1. Al2Ga2P2BiSb (space group Pmm2): PET-OMAD-S (machine-learned potential) conventional cell volume (Z = 1) 198.4 Å³
2. GeNi2O4 (space group I-42m): PBE conventional cell volume 184.3 Å³, number of atoms in the cell 14, volume per atom 13.16 Å³
3. Pd5As3 (space group Amm2): r2SCAN+rVV10 conventional cell volume 269.9 Å³, number of atoms in the cell 16
4. Ca2AuPd (space group Fm-3m): HSE06 conventional cell volume (Z = 4) 373.4 Å³
5. Nb3Ta2C5 (space group P-6m2): PET-OMat-S (machine-learned potential) conventional cell volume 117.0 Å³, number of atoms in the cell 10
6. α-SrSiO3: PBE conventional cell volume (Z = 12) 920.4 Å³, volume per atom 15.34 Å³
7. Li3SbS4 (space group P-43m): r2SCAN conventional cell volume (8 atoms) 232.2 Å³, volume per atom 29.02 Å³
8. Hf3Ti3BBi2 (space group P-62m): r2SCAN conventional cell volume (9 atoms) 171.3 Å³, volume per atom 19.03 Å³
9. HfBa2O4 (space group I4/mmm): r2SCAN conventional cell volume (14 atoms) 234.1 Å³, volume per atom 16.72 Å³
10. Sb2AsSe (space group Cm): r2SCAN+rVV10 conventional cell volume (Z = 2) 208.4 Å³
11. GaLaCs2Te4 (space group C2/m): r2SCAN conventional cell volume 1440 Å³, number of atoms in the cell 32, volume per atom 45.00 Å³
12. pyrite-type PtSb2 (space group Pa-3): PBE conventional cell volume 284.5 Å³, number of atoms in the cell 12
13. InB2P2Sb (space group P3m1): PBEsol conventional cell volume 107.3 Å³, number of atoms in the cell 6, volume per atom 17.89 Å³
14. CdPbSrO2ICl (space group Cm): r2SCAN conventional cell volume 343.3 Å³, number of formula units Z 2
15. GaIn4P2Sb3 (space group R3m): SevenNet-l3i5+D3(BJ) (machine-learned potential) conventional cell volume (hexagonal axes) 892.7 Å³, number of atoms in the cell 30
16. Hf4Ni3Sb2As6 (space group P-4m2): PBE conventional cell volume 270.2 Å³, number of atoms in the cell 15, volume per atom 18.01 Å³
17. Sn2In7 (space group P-31m): PBEsol conventional cell volume 232.5 Å³, number of atoms in the cell 9
18. ZrAl2PbO6 (space group R32): r2SCAN conventional cell volume (hexagonal axes, 30 atoms) 313.7 Å³
19. ZnGa12As2Se13 (space group Cm): r2SCAN conventional cell volume 1387 Å³, number of formula units Z 2
20. Ti3ReNi2 (space group P4/mmm): PET-OMat-S (machine-learned potential) conventional cell volume 85.18 Å³, number of formula units Z 1
21. Nb3YO6 (space group R32): r2SCAN conventional cell volume (hexagonal axes) 383.4 Å³, number of formula units Z 3
22. gamma-Si3N4 (space group Fd-3m): PBE conventional cell volume (56 atoms) 472.6 Å³
23. cubic perovskite CdCsF3 (space group Pm-3m): PBEsol conventional cell volume (5 atoms) 88.58 Å³, volume per atom 17.72 Å³
24. GaNaK2I4 (space group P2/m): PET-OMat-S (machine-learned potential) conventional cell volume 328.6 Å³, number of atoms in the cell 8